Q: What does DFT-r2SCAN give for Sr₂Pd₃AuSn₄ in P4̄m2?
A: The real dielectric function ε_1(633 nm) is -9.8 and the imaginary permittivity ε″ at 633 nm is 10.